According to Boltzmann equation in r²SCAN, Cu3PTe2S2 (Pmn21) (remark: without scattering by electrons) has a r2SCAN anisotropy ratio (max/min) of the lattice thermal conductivity κ_L at 300 K of 1.14, a lattice thermal conductivity along the least conductive direction at 300 K (r2SCAN) of 1.27 W/(m K) and a direction-averaged lattice contribution to the thermal conductivity at 300 K from Boltzmann transport theory at the r2SCAN level of 1.38 W/(m K).